{"compound": "SnNi4Zr", "space_group": "F-43m", "method": "MACE-MPA-0 (machine-learned potential)", "volume of the conventional unit cell [Å³]": 329.1, "number of atoms in the cell": 24, "volume per atom [Å³]": 13.71}
{"compound": "SnTiSe4", "space_group": "P2/m", "method": "DFT-LDA", "volume of the unit cell (6 atoms) [Å³]": 136.3, "volume per atom [Å³]": 22.72}
{"compound": "alpha-Bi2O3", "space_group": "P21/c", "method": "r2SCAN meta-GGA", "unit cell volume (20 atoms) [Å³]": 334.0}
{"compound": "Ba5Co5O13F", "space_group": "Cc", "method": "r2SCAN+U", "unit cell volume [Å³]": 1373, "number of atoms in the cell": 96}
{"compound": "NaCa2SbS4", "space_group": "Fmm2", "method": "r2SCAN meta-GGA", "cell volume V (32 atoms) [Å³]": 750.1, "volume per atom [Å³]": 23.44}
{"compound": "Ti3MoRh", "space_group": "Cmcm", "method": "DFT (PBEsol)", "unit cell volume (Z = 4) [Å³]": 300.1}
{"compound": "K2AgIrH6", "space_group": "P-3m1", "method": "HSE06 hybrid DFT", "volume of the conventional unit cell (Z = 1) [Å³]": 156.0}
{"compound": "SrSe3", "space_group": "P-42_1m", "method": "r2SCAN+rVV10", "cell volume (Z = 2) [Å³]": 206.2}
{"compound": "SnIn2CdO6", "space_group": "P-6m2", "method": "MACE-MPA-0 (machine-learned potential)", "volume of the conventional unit cell [Å³]": 144.5, "number of formula units Z": 1, "volume per atom [Å³]": 14.45}
{"compound": "In2CuAgS4", "space_group": "I-4", "method": "r2SCAN+rVV10", "unit-cell volume [Å³]": 360.2, "number of formula units Z": 2}
{"compound": "orthorhombic CrB", "method": "DFT (PBEsol)", "unit cell volume [Å³]": 65.27, "number of atoms in the cell": 8}
{"compound": "MnNiMgF6", "space_group": "P4_2nm", "method": "r2SCAN+U", "unit cell volume [Å³]": 210.8, "number of formula units Z": 2, "volume per atom [Å³]": 11.71}
{"compound": "V2TiHfO8", "space_group": "P1", "method": "WC", "remark": "doubtful", "cell volume V [Å³]": 124.2, "number of atoms in the cell": 12}
{"compound": "PtNa2O3", "space_group": "Fddd", "method": "PET-MAD-S 1.6 (machine-learned potential)", "volume of the conventional unit cell (Z = 16) [Å³]": 1064, "volume per atom [Å³]": 11.08}
{"compound": "In3KF4", "space_group": "Pm", "method": "AM05", "cell volume V (Z = 1) [Å³]": 163.1}
{"compound": "InSc2N3", "space_group": "Immm", "method": "PET-OMAD-S (machine-learned potential)", "unit cell volume [Å³]": 139.4, "number of atoms in the cell": 12}
{"compound": "TiLuGe", "space_group": "P4/nmm", "method": "r2SCAN meta-GGA", "unit-cell volume [Å³]": 118.9, "number of atoms in the cell": 6}
{"compound": "SrRuAl2", "space_group": "Cmcm", "method": "DFT (PBEsol)", "cell volume [Å³]": 341.4, "number of atoms in the cell": 16}
{"compound": "SnSi3", "space_group": "Pmma", "method": "DFT (PBEsol)", "conventional cell volume [Å³]": 184.6, "number of formula units Z": 2}
{"compound": "Cu2Y3", "space_group": "Cmmm", "method": "r2SCAN meta-GGA", "volume of the unit cell [Å³]": 241.8, "number of atoms in the cell": 10, "volume per atom [Å³]": 24.18}
{"compound": "Co2TiSi", "space_group": "Fm-3m", "method": "r2SCAN meta-GGA", "volume of the unit cell (16 atoms) [Å³]": 186.6, "volume per atom [Å³]": 11.66}
{"compound": "Cd4SeTe3", "space_group": "I-42m", "method": "DFT-LDA", "cell volume V [Å³]": 505.4, "number of formula units Z": 2}
{"compound": "RuBa3OH6", "space_group": "P4/mbm", "method": "r2SCAN meta-GGA", "volume of the conventional unit cell (Z = 2) [Å³]": 317.2}
{"compound": "LuSH", "space_group": "P6_3/mmc", "method": "DFT (PBEsol)", "volume of the unit cell [Å³]": 81.56, "number of formula units Z": 2}
{"compound": "chalcopyrite GaAgSe2", "space_group": "I-42d", "method": "SevenNet-0 (machine-learned potential)", "unit cell volume [Å³]": 413.0, "number of formula units Z": 4}
{"compound": "TaSbBr", "space_group": "P3m1", "method": "PBE+D3(BJ)", "conventional cell volume (3 atoms) [Å³]": 68.56}
{"compound": "Ga2AlN3", "space_group": "Cmc2_1", "method": "DFT-LDA", "unit cell volume (Z = 4) [Å³]": 260.6}
{"compound": "C2H3P", "space_group": "Cmc2_1", "method": "vdW-DF3-opt2", "conventional cell volume (Z = 4) [Å³]": 303.9}
{"compound": "Al7NSb6", "space_group": "I-4m2", "method": "DFT (PBEsol)", "conventional cell volume (Z = 2) [Å³]": 707.4}
{"compound": "IrPbNaH6", "space_group": "F-43m", "method": "vdW-DF-cx", "cell volume V (36 atoms) [Å³]": 409.8, "volume per atom [Å³]": 11.38}
{"compound": "Pb2ZnReO6", "space_group": "Fm-3m", "method": "DFT (PBE)", "cell volume V (40 atoms) [Å³]": 526.2, "volume per atom [Å³]": 13.16}
{"compound": "In3P2As", "space_group": "I-4m2", "method": "DFT (PBEsol)", "cell volume V (Z = 2) [Å³]": 315.7}